[r2SCAN+rVV10 with HSE06 band edges] SrCa2P2 [P-3m1], O on P's site: (+/0) thermodynamic transition level above the valence band edge = 1.81 eV, (+/0) thermodynamic transition level below the conduction band edge = 0.51 eV
[DD-RSH-CAM] Na2Te2O5 [#15], O self-interstitial (remark: further charges may be stable): (0/2−) thermodynamic transition level above the valence band edge = 3.63 eV, (0/2−) thermodynamic transition level below the conduction band edge = 1.77 eV
[DD-RSH-CAM] ordered CdTe0.25Se0.75 [#215], H interstitial defect: (+/−) thermodynamic transition level above the valence band edge = 1.68 eV, (+/−) thermodynamic transition level below the conduction band edge = 0.16 eV
[r2SCAN+rVV10 with HSE06 band edges] SrMg2Bi2 [#164], Sr self-interstitial (remark: further charges may be stable): (2+/+) thermodynamic transition level above the valence band edge = 1.11 eV, (2+/+) thermodynamic transition level below the conduction band edge = 0.02 eV, (+/0) thermodynamic transition level above the valence band edge = 1.12 eV, (+/0) thermodynamic transition level below the conduction band edge = 0.00 eV
[DFT-HSE06] hexagonal YInO3 [#185], missing Y atom, Wyckoff position 4b at (1/3, 2/3, 0.04) (remark: further charges may be stable): (3+/+) thermodynamic transition level above the valence band edge = 0.79 eV, (3+/+) thermodynamic transition level below the conduction band edge = 2.80 eV, (+/0) thermodynamic transition level above the valence band edge = 1.33 eV, (+/0) thermodynamic transition level below the conduction band edge = 2.26 eV, (0/2−) thermodynamic transition level above the valence band edge = 1.47 eV, (0/2−) thermodynamic transition level below the conduction band edge = 2.12 eV
[r2SCAN with HSE06 band edges] LiTaF6 [#148], Ta-on-Li antisite defect: (+/0) thermodynamic transition level above the valence band edge = 7.04 eV, (+/0) thermodynamic transition level below the conduction band edge = 1.57 eV, (0/−) thermodynamic transition level above the valence band edge = 7.98 eV
[DFT-HSE06] HgInAsSe [#160], substitutional Nd impurity at the Hg site (remark: 4f levels left out): (+/0) thermodynamic transition level above the valence band edge = 0.20 eV, (+/0) thermodynamic transition level below the conduction band edge = 0.00 eV
[r2SCAN with HSE06 band edges] beta-Lu2Si2O7, substitutional Al impurity at the Si site: (0/−) thermodynamic transition level above the valence band edge = 1.35 eV, (0/−) thermodynamic transition level below the conduction band edge = 5.19 eV
[DD-RSH-CAM] Ag2TeO3 [#14], substitutional Sb impurity at the Te site (remark: further charges may be stable): (0/−) thermodynamic transition level above the valence band edge = 1.17 eV, (0/−) thermodynamic transition level below the conduction band edge = 2.88 eV
[DFT-r2SCAN] monoclinic ZrO2 [P21/c], Si on Zr's site next to Ti on Zr's site (remark: some electrons of Si_Zr–Ti_Zr(-2) may be the host's own): (−/2−) thermodynamic transition level above the valence band edge = 4.13 eV
[DFT-HSE06] Zn2SnSe4 [I-4], F on Se's site (remark: further charges may be stable): (+/−) thermodynamic transition level above the valence band edge = 1.14 eV, (+/−) thermodynamic transition level below the conduction band edge = 0.63 eV
[r2SCAN with HSE06 band edges] In6WO12 [#148], missing W atom: (4+/3+) thermodynamic transition level above the valence band edge = 1.33 eV, (4+/3+) thermodynamic transition level below the conduction band edge = 2.37 eV, (−/2−) thermodynamic transition level above the valence band edge = 2.33 eV, (−/2−) thermodynamic transition level below the conduction band edge = 1.36 eV
[DFT-HSE06] kesterite Ag2ZnSnS4, substitutional Al impurity at the Zn site: (+/0) thermodynamic transition level above the valence band edge = 1.61 eV, (+/0) thermodynamic transition level below the conduction band edge = 0.03 eV
[PBE0] monoclinic HfO2 [#14], missing O atom neighboring a H interstitial defect (remark: at or just beyond a band edge in HSE06): (2−/3−) thermodynamic transition level above the valence band edge = 6.16 eV, (2−/3−) thermodynamic transition level below the conduction band edge = 0.29 eV
[DFT-HSE06] Ag2MgSiTe4 [I-42m], F on Te's site: (+/−) thermodynamic transition level above the valence band edge = 0.87 eV, (+/−) thermodynamic transition level below the conduction band edge = 0.55 eV
[DFT-HSE06] β-AgBiSe2, missing Ag atom: (0/−) thermodynamic transition level above the valence band edge = 0.00 eV, (0/−) thermodynamic transition level below the conduction band edge = 0.72 eV
[DFT-HSE06] LaSeF [#194], substitutional Br impurity at the Se site: (+/0) thermodynamic transition level above the valence band edge = 2.61 eV, (+/0) thermodynamic transition level below the conduction band edge = 0.02 eV
[r2SCAN with HSE06 band edges] double perovskite Ba2CaTeO6, missing O atom (remark: further charges may be stable): (2+/+) thermodynamic transition level above the valence band edge = 2.13 eV, (2+/+) thermodynamic transition level below the conduction band edge = 3.09 eV, (+/0) thermodynamic transition level above the valence band edge = 2.36 eV, (+/0) thermodynamic transition level below the conduction band edge = 2.86 eV
[r2SCAN with HSE06 band edges] Zn2MoO4(TeO3) [#4], substitutional Al impurity at the Zn site, on the 2a site, fractional coordinates 0.02, 0, 0.26: (+/0) thermodynamic transition level above the valence band edge = 3.61 eV, (+/0) thermodynamic transition level below the conduction band edge = 1.19 eV
[DFT-HSE06] c-BAs, As-on-B antisite defect neighboring a substitutional C impurity at the As site (remark: As_B–C_As(+1) can rearrange into a lower defect; As_B–C_As(0) can rearrange into a lower defect; As_B–C_As can rearrange into a lower defect): (+/0) thermodynamic transition level above the valence band edge = 1.16 eV, (+/0) thermodynamic transition level below the conduction band edge = 0.67 eV
[r2SCAN with HSE06 band edges] La3BO3N2 [#62], missing O atom, Wyckoff 4c, x = 0.4, y = 0.25, z = 0.42 (remark: further charges may be stable): (2+/+) thermodynamic transition level above the valence band edge = 2.07 eV, (2+/+) thermodynamic transition level below the conduction band edge = 0.08 eV, (+/0) thermodynamic transition level above the valence band edge = 2.12 eV, (+/0) thermodynamic transition level below the conduction band edge = 0.03 eV
[r2SCAN with HSE06 band edges] Hg2Ge2AsP3 [#5], substitutional Li impurity at the Hg site: (0/−) thermodynamic transition level above the valence band edge = 0.01 eV, (0/−) thermodynamic transition level below the conduction band edge = 0.48 eV
[DFT-HSE06] Ba2CaAl2As4 [C2/m], La on Ca's site: (+/0) thermodynamic transition level above the valence band edge = 0.82 eV, (+/0) thermodynamic transition level below the conduction band edge = 0.01 eV
[r2SCAN+rVV10 with HSE06 band edges] La3Cu3Bi4 [#220], substitutional Sn impurity at the Bi site: (0/−) thermodynamic transition level above the valence band edge = 0.10 eV, (0/−) thermodynamic transition level below the conduction band edge = 0.44 eV